DFT results

P2₁/m ZrSe₃ (001) grown on R3̄m CaUO₄ (112̄0) by r2SCAN+rVV10 with HSE06 band edges → Ev(ZrSe₃) - Ev(CaUO₄) 0.52 eV, Ec(ZrSe₃) - Ec(CaUO₄) -2.12 eV
Fm-3m PbS(110) on I4/mmm Bi2O2Se(103) by r2SCAN+rVV10 with HSE06 band edges → Ev(PbS) - Ev(Bi₂O₂Se) 0.85 eV
R3̄ ZnTiO₃ (0001) grown on Fm3̄m MgS (100) by r2SCAN+rVV10 with HSE06 band edges → Ev(ZnTiO₃) - Ev(MgS) -1.71 eV, Ec(ZnTiO₃) - Ec(MgS) -0.79 eV
P4̄m2 Si₃Ge (112) [diamond structure (110)] grown on F4̄3m CdTe (110) by r2SCAN+rVV10 with HSE06 band edges → Ev(Si₃Ge) - Ev(CdTe) 0.61 eV, Ec(Si₃Ge) - Ec(CdTe) 0.14 eV
Pnma Tl₂BeF₄ (100) grown on Cmcm Ta₃N₅ (110) by r2SCAN+rVV10 with HSE06 band edges → Ev(Tl₂BeF₄) - Ev(Ta₃N₅) -2.17 eV, Ec(Tl₂BeF₄) - Ec(Ta₃N₅) 0.663 eV
P3₁21 Te (101̄0) grown on F4̄3m CdSe (110) by r2SCAN+rVV10 with HSE06 band edges → Ev(Te) - Ev(CdSe) 0.83 eV, Ec(Te) - Ec(CdSe) -0.15 eV
Pbam PbZrO₃ (001) grown on P4mm BaTiO₃ (100) by r2SCAN+rVV10 with HSE06 band edges → Ev(PbZrO₃) - Ev(BaTiO₃) 0.77 eV, Ec(PbZrO₃) - Ec(BaTiO₃) 1.02 eV
Cmcm Gd₃NbO₇ (100) grown on Fm3̄m MgS (100), lattice match 2 by r2SCAN+rVV10 with HSE06 band edges (remark: 4f levels left out) → Ev(Gd₃NbO₇) - Ev(MgS) -1.44 eV, Ec(Gd₃NbO₇) - Ec(MgS) -1.01 eV
Fm3̄m CsH (100) grown on Fm3̄m MgO (100) by r2SCAN+rVV10 with HSE06 band edges → Ev(CsH) - Ev(MgO) 1.33 eV, Ec(CsH) - Ec(MgO) -2.14 eV
P-4m2 AlGaAs2(112) [zincblende (110)] on F-43m SiGe(110), fit 2 by r2SCAN+rVV10 with dielectric-dependent hybrid r2SCAN band edges (remark: not checked against measurements) → Ev(AlGaAs₂) - Ev(SiGe) -0.70 eV, Ec(AlGaAs₂) - Ec(SiGe) 0.14 eV
Cmc21 Si2N2O(110) on Cmc21 Zn2PN3(100) by r2SCAN+rVV10 with HSE06 band edges → Ev(Si₂N₂O) - Ev(Zn₂PN₃) -0.829 eV, Ec(Si₂N₂O) - Ec(Zn₂PN₃) 1.61 eV
Amm2 BaTiO3(010) on F-43m GaN(110) by r2SCAN+rVV10 with HSE06 band edges → Ev(BaTiO₃) - Ev(GaN) -1.87 eV, Ec(BaTiO₃) - Ec(GaN) -1.36 eV
F4̄3m CdS (100) grown on I4̄2d ZnSnAs₂ (100), lattice match 2 by DFT-HSE06 (remark: not checked against measurements) → Ev(CdS) - Ev(ZnSnAs₂) -1.19 eV, Ec(CdS) - Ec(ZnSnAs₂) 0.26 eV
Fd-3m ZnAl2S4(100) on P42/mnm RuIn3(001) by r2SCAN+rVV10 with HSE06 band edges → Ev(ZnAl₂S₄) - Ev(RuIn₃) -1.70 eV, Ec(ZnAl₂S₄) - Ec(RuIn₃) 1.15 eV
P43212 Cu2S(101) on I4/mmm Sr2ZnN2(001) by r2SCAN+rVV10 with HSE06 band edges → Ev(Cu₂S) - Ev(Sr₂ZnN₂) -1.13 eV, Ec(Cu₂S) - Ec(Sr₂ZnN₂) -1.44 eV
Pm3̄m SrTiO₃ (100) grown on I4₁/a BaMoO₄ (001) by r2SCAN+rVV10 with HSE06 band edges → Ev(SrTiO₃) - Ev(BaMoO₄) 1.60 eV, Ec(SrTiO₃) - Ec(BaMoO₄) -0.590 eV
Fm3̄m MgO (100) grown on P4₂/nmc ZrO₂ (001) by r2SCAN+rVV10 with HSE06 band edges → Ev(MgO) - Ev(ZrO₂) 2.06 eV, Ec(MgO) - Ec(ZrO₂) 3.06 eV
R3̄m RbDyO₂ (101̄1) grown on F4̄3m GaAs (110) by r2SCAN+rVV10 with HSE06 band edges (remark: 4f levels left out) → Ev(RbDyO₂) - Ev(GaAs) -1.88 eV, Ec(RbDyO₂) - Ec(GaAs) 1.85 eV
F-43m CdSe(110) on I-42d CuGaTe2(110) by r2SCAN+rVV10 → Ev(CdSe) - Ev(CuGaTe₂) -1.25 eV
R3̄m KLaO₂ (101̄4) grown on Pm3̄m CsPbF₃ (100) by r2SCAN+rVV10 with HSE06 band edges → Ev(KLaO₂) - Ev(CsPbF₃) -0.391 eV, Ec(KLaO₂) - Ec(CsPbF₃) 1.98 eV
I-42m Cu2ZnGeS4(001) on Pbca HfO2(010) by r2SCAN+rVV10 with HSE06 band edges → Ev(Cu₂ZnGeS₄) - Ev(HfO₂) 2.67 eV, Ec(Cu₂ZnGeS₄) - Ec(HfO₂) -1.68 eV
Fm3̄m GeTe (110) grown on Fd3̄m Y₂Ti₂O₇ (110) by r2SCAN+rVV10 with HSE06 band edges → Ev(GeTe) - Ev(Y₂Ti₂O₇) 3.92 eV, Ec(GeTe) - Ec(Y₂Ti₂O₇) -0.30 eV
Fm3̄m MgO (100) grown on I4̄3m Ca₄Al₆O₁₃ (100), lattice match 2 by r2SCAN+rVV10 with HSE06 band edges → Ev(MgO) - Ev(Ca₄Al₆O₁₃) 1.07 eV, Ec(MgO) - Ec(Ca₄Al₆O₁₃) 2.17 eV
F-43m AlSb(111)A on F-43m InP(111)B, fit 4 by r2SCAN+rVV10 with dielectric-dependent hybrid r2SCAN band edges (remark: not checked against measurements) → Ev(AlSb) - Ev(InP) 0.78 eV, Ec(AlSb) - Ec(InP) 0.92 eV
Fm-3m PbSe(110) on P21/c SrNb2O6(010) by r2SCAN+rVV10 with HSE06 band edges → Ev(PbSe) - Ev(SrNb₂O₆) 3.49 eV
P-4m2 AlInP2(100) [zincblende (110)] on P63/mmc InGaO3(11-20) by r2SCAN+rVV10 with HSE06 band edges → Ev(AlInP₂) - Ev(InGaO₃) 2.74 eV, Ec(AlInP₂) - Ec(InGaO₃) 1.63 eV
R-3c Ga2O3(0001) on P3121 GaPO4(0001) by r2SCAN+rVV10 with HSE06 band edges → Ev(Ga₂O₃) - Ev(GaPO₄) 0.79 eV, Ec(Ga₂O₃) - Ec(GaPO₄) -1.29 eV
Fm3̄m MgO (100) grown on P4₂/ncm AuI (001), lattice match 2 by r2SCAN+rVV10 with HSE06 band edges → Ev(MgO) - Ev(AuI) -1.39 eV, Ec(MgO) - Ec(AuI) 3.20 eV
Pnma YScO₃ (100) grown on P4₁2₁2 MgAs₄ (100) by r2SCAN+rVV10 with HSE06 band edges → Ev(YScO₃) - Ev(MgAs₄) -2.35 eV, Ec(YScO₃) - Ec(MgAs₄) 2.55 eV
P42/mnm MgF2(110) on F-43m InSb(110) by r2SCAN+rVV10 with HSE06 band edges → Ev(MgF₂) - Ev(InSb) -6.32 eV, Ec(MgF₂) - Ec(InSb) 3.23 eV
F4̄3m SiC (110) grown on P2₁/m TiS₃ (001) by r2SCAN+rVV10 with HSE06 band edges → Ev(SiC) - Ev(TiS₃) -0.854 eV, Ec(SiC) - Ec(TiS₃) 0.283 eV
P4̄m2 AlInP₂ (100) [zincblende (110)] grown on P6₃cm GdInO₃ (112̄0) by r2SCAN+rVV10 with HSE06 band edges (remark: 4f levels left out) → Ev(AlInP₂) - Ev(GdInO₃) 2.45 eV, Ec(AlInP₂) - Ec(GdInO₃) 1.10 eV